DFT results

Formula & Space group & Case & Functional & Remark & Result & experimental value \\
\hline
platinum gold antimonide (Pt3AuSb8) & #148 & - & r2SCAN & - & volume 23.6 Å³ per atom & - \\
barium iron nitride (Ba2Fe2N3) & #64 & - & r2SCAN & - & computed band gap 0.00 eV & - \\
barium lutetium copper oxide (Ba2LuCu3O6) & #123 & - & r2SCAN & - & Neel temperature 221 K; mean field temperature 379 K; Curie Weiss temperature -330 K; magnon bandwidth 453 meV; fastest magnon speed 140 km/s; slowest magnon speed 7.2 km/s & - \\
In3GaPSb3 & #6 & - & SevenNet-l3i5 (machine-learned potential) & - & lowest optical phonon at the zone centre (negative if imaginary) 29.94 cm⁻¹ & - \\
orthorhombic ZnGeN2 & #33 & chromium atom occupying a zinc lattice site & r²SCAN with HSE06 band edges & - & emission width at 300 K (electron capture at charge +2) 0.54 eV & - \\
MgNiGa6 intermetallic & #166 & - & r2SCAN & - & unscreened plasma energy of free electrons 5.68 eV; lowest plasmon 13.82 eV; plasmonic quality −ε1/ε2 at 633 nm 0.34; sunlight absorbed by an opaque piece 25 %; daylight through a 10 nm film 12 %; width of hyperbolic range 0.00 eV & - \\
InPO2 & R-3m & - & r2SCAN & - & volume 13.9 Å³ per atom & - \\
Mo3Rh2Ir3 intermetallic & #71 & - & r2SCAN & - & nearest neighbours (Mo–Rh) 2.70 Å; nearest neighbours (Mo–Ir) 2.72 Å; nearest neighbours (Ir–Ir) 2.73 Å & - \\
silver indium telluride (AgInTe2) & #121 & -0.5% biaxial strain in the (110) plane & PBEsol & doubtful & mean electronic relative permittivity 9.892; long-wavelength refractive index (mean over directions) 3.145 & unstrained AgInTe2 (I-42d): electronic permittivity = 11.9 (298 K); unstrained AgInTe2 (chalcopyrite, I-42d): refractive index = 3.4 \\
barium strontium arsenide (Ba2SrAs4) & #43 & carbon atom occupying an arsenic lattice site, site 16b at 0.08 0 0.01 & HSE06 & - & transition level above valence band (+1/0) 0.81 eV; transition level below conduction band (+1/0) 0.37 eV; transition level above valence band (0/-1) 1.09 eV; transition level below conduction band (0/-1) 0.09 eV & - \\
FeVAsO6 & #102 & - & r²SCAN+U & - & Neel temperature 63 K; mean field temperature 188 K; Curie Weiss temperature -108 K; magnon bandwidth 106 meV; fastest magnon speed 5.1 km/s; slowest magnon speed 1.5 km/s & - \\
Li2AuTl intermetallic & #216 & - & r2SCAN & - & permittivity at 633 nm (ε1) -14; permittivity at 633 nm (ε2) 5.0 & - \\